GeS2Tl in Pnma, orthorhombic, Vac_Ge center, Wyck. 4c, x/a = 0.41, y/b = 0.25, z/c = 0.04 by r²SCAN+rVV10 with HSE06 band edges (remark: further charges may be stable) => transition level ε(+2/-2) measured from the VBM 0.51 eV, transition level ε(+2/-2) measured down from the CBM 1.60 eV
Cu4Y3Zn2 in C2/m, monoclinic by r²SCAN => Cu–Cu nearest-neighbor distance 2.46 Å, minimum copper–zinc bond distance d_min 2.46 Å, minimum yttrium–copper bond distance d_min 2.94 Å
As2CCsK in Cm, monoclinic, superlattice with 1/1 periodicity by HSE => formation energy -0.01 eV per atom
rutile GeO2 in P42/mnm, tetragonal, F_O-Vac_Ge complex by HSE (remark: the host may rearrange around F_O–v_Ge(0); F_O–v_Ge can rearrange into a lower defect) => transition level ε(0/-2) measured from the VBM 1.48 eV, transition level ε(0/-2) measured down from the CBM 2.26 eV